DFT results

orthorhombic TaRhPt (Imm2, orthorhombic) by PBEsol → Hill-averaged Poisson ratio 0.331, polycrystalline longitudinal sound velocity 4.870 km/s, transverse sound velocity v_t of the polycrystalline aggregate 2.449 km/s, Debye temperature Θ_D from the average sound velocity 330.2 K